Ta7Mo (P4/mmm), +2% biaxial strain in the (001) plane, other dimensions held / optPBE-vdW / DOS within ~0.2 eV of EF: 1.346 states/eV per atom / ⟨σ∥⟩ (tension positive): 7.936 GPa
InAu2Sb (P4/mmm), -0.5% uniaxial strain along [100] / MN15-L / DOS within ~0.2 eV of EF: 0.411 states/eV per atom / average band velocity magnitude at EF: 10.49 10⁵ m/s
Mg4IrRhGe2 (P-6m2) / DFT (PBEsol) / DOS within ~0.2 eV of EF: 0.303 states/eV per atom / Voigt–Reuss–Hill shear modulus: 58.26 GPa / modulus of elasticity (Hill average): 147.1 GPa / elastic stiffness coefficient c11: 219.9 GPa / elastic stiffness coefficient c12: 114.4 GPa / elastic stiffness coefficient c13: 44.36 GPa
Al3Y3AgCuZn (P-6) / optB88-vdW / DOS within ~0.2 eV of EF: 0.554 states/eV per atom
GdAl, film with its surfaces parallel to the (110) planes, about 8 Å thick, with Mg for the outermost Al / r2SCAN meta-GGA / DOS within ~0.2 eV of EF: 0.639 states/eV per atom / spin polarisation of the electronic states near the Fermi level: 0.86 % / maximum local spin moment: 7.097 Bohr magnetons
RuCoIr6 (P4/mmm), at 2.5 GPa / vdW-DF3-opt2 / DOS within ~0.2 eV of EF: 1.124 states/eV per atom
YAuSi (P-6m2) / AM05 / DOS within ~0.2 eV of EF: 0.450 states/eV per atom / average band velocity magnitude at EF: 6.146 10⁵ m/s
Ti3MoCu2 (P-3m1) / HSE06 hybrid DFT / DOS within ~0.2 eV of EF: 0.900 states/eV per atom
NiI3 (R-3), 2D sheet, 2 layers / r2SCAN+D3(BJ) (remark: doubtful: the cells may differ in a second way, such as a distortion that only some of them made, so their differences needn't come from the stated change) / DOS within ~0.2 eV of EF: 0.742 states/eV per atom
Y2Sb (P4/nmm), (1 0 0) surface, 11.0 Å film / HISS+SOC / DOS within ~0.2 eV of EF: 0.801 states/eV per atom
MgLaNi2Bi2 (P-3m1) / HSE06 hybrid DFT / DOS within ~0.2 eV of EF: 0.344 states/eV per atom
Hf3Te2 (I4/mmm), +1.5% biaxial strain in the (001) plane, other dimensions held / DFT-LDA / DOS within ~0.2 eV of EF: 0.559 states/eV per atom
ScRh6Ga5 (Cmmm), (0 1 0) surface, 19.2 Å film / HSE06 hybrid DFT / DOS within ~0.2 eV of EF: 0.236 states/eV per atom
ordered ZrIn0.5Al0.5 (I-4m2) / mBEEF / DOS within ~0.2 eV of EF: 0.493 states/eV per atom / average band velocity magnitude at EF: 3.290 10⁵ m/s
Hf5Os4Co (P4/mmm), +3% biaxial strain in the (001) plane, other dimensions held / AM05 (remark: doubtful) / DOS within ~0.2 eV of EF: 0.353 states/eV per atom
La3Ni4Ga2 (C2/m), (010) surface, 8.4 Å film / DFT-LDA / DOS within ~0.2 eV of EF: 0.871 states/eV per atom